{"formula": "Ba3Ca2Mg2Au4", "sg": "P-3m1", "xc": "r²SCAN", "color coordinate L*": 87, "a*": 1, "CIELAB b*": 0.00, "C*": 1}
{"formula": "Sr2InBi4", "sg": "I4/mmm", "xc": "r2SCAN+rVV10", "color coordinate L*": 87, "a*": 1, "CIELAB b*": 2, "C*": 2}